Sr₂MgAsP in Cmc2₁, orthorhombic
functional: r2SCAN+rVV10
elastic stiffness constant C44: 26.4 GPa
elastic stiffness constant C55: 39.4 GPa
elastic stiffness constant C66: 36.2 GPa

Hg₃Te₂IBr in C2/m, monoclinic
functional: r2SCAN+rVV10
per-atom electron population of the occupied I(5p) states: 5.7
centre of gravity of the occupied I 5p states with respect to the top of the valence band: -1.16 eV
per-atom electron population of the occupied Br(4p) states: 5.7
centre of gravity of the occupied Br 4p states with respect to the top of the valence band: -1.64 eV

NiMnF₆ in R3̄, rhombohedral
functional: r2SCAN+U
effective density of states in the valence band at 300 K: 1.2e+21 per cm³
spacing between the uppermost valence band and the next one of like spin: 0.02 eV
magnitude of the VBM offset between spin channels: 0.28 eV

La₃O₂S in P3̄m1, trigonal
functional: r²SCAN
mass per unit volume: 6.770 g/cm³
average distance from each atom to its closest neighbor: 2.654 Å
a: 3.792 Å
c lattice constant: 9.470 Å
mean O-site bond distance (CN = 6): 2.611 Å

Ac3PN5 in I4/mcm
functional: r²SCAN
average atomic basin volume of actinium from Bader analysis: 21.1 Å³
average atomic basin volume of phosphorus from Bader analysis: 3.7 Å³
average atomic basin volume of nitrogen from Bader analysis: 15.2 Å³

MnRh4Zn2Sn in P4/mmm
functional: r²SCAN
magnetization M: 0.00 Bohr magnetons per atom

BaSrPtO₃ in C2/m, monoclinic
functional: HSE06
calculated band-gap energy: 2.16 eV

MnCdSe2 in R-3m, on the lattice of MnHgSe2
functional: PBEsol
magnetization M: 0.66 Bohr magnetons per atom

Hg2ZnS3 in Cmc21
functional: r²SCAN
F_vib including zero-point energy at 50 K: 29 meV/atom
F_vib including zero-point energy at 100 K: 22 meV/atom
F_vib including zero-point energy at 200 K: -3 meV/atom
F_vib including zero-point energy at 298 K: -39 meV/atom
F_vib including zero-point energy at 600 K: -190 meV/atom
F_vib including zero-point energy at 1000 K: -451 meV/atom

Zr4CuAl in P4/mmm
functional: optB88-vdW
remark: doubtful: it includes the strain energy of another functional's geometry
formation energy: -0.21 eV/atom

Ba₃LaPu₂O₉ in C2/m, monoclinic
functional: r²SCAN
electron density-of-states effective mass: 22 m_0
effective density of states in the conduction band at 300 K: 2.5e+21 per cm³
splitting between the lowest CB and the next like-spin CB: 0.61 eV
mh* (DOS): 17 m_0
effective density of states in the valence band at 300 K: 1.8e+21 per cm³
spacing between the uppermost valence band and the next one of like spin: 0.62 eV

ZrMoMn₄ in F4̄3m, cubic
functional: r²SCAN
CIELAB lightness: 79
CIE 1976 a* coordinate: 0.00
color parameter b*: 0.00
metric chroma C*ab: 0.00

MnFe4Co4Ni in P4mm, +1.5% uniaxial strain along [110]
functional: PBEsol
D(E) averaged from about 0.2 eV below to about 0.2 eV above EF: 1.335 states/eV per atom
DOS spin polarization near EF: -2.04 %
largest local spin magnetic moment μ_spin: 2.316 μ_B
elastic strain energy: 0.946 meV/atom
stress along the uniaxial loading direction (positive for tension): 1.895 GPa

ordered TiGe₁.₅Si₀.₅ in C222₁, orthorhombic, dilute Ga impurity
functional: r²SCAN
remark: it replaces Si
enthalpy of dissolution per solute atom at saturation: -0.06 eV
solute-induced volume change: 3.4 Å³ per solute atom

NaAlSi3O8 in P-1, at 300 K
functional: r²SCAN
3rd-order/2nd-order force ratio in percent for thermal displacements with classical statistics: 13
percent of heat-carrying phonon scattering due to four-phonon processes: 21
percentage contribution of tunneling to thermal conductivity: 33

EuAuIn₄ in Cmcm, orthorhombic
functional: r2SCAN+U
avg. spin mag. moment per Eu (own + induced): 7.07 μ_B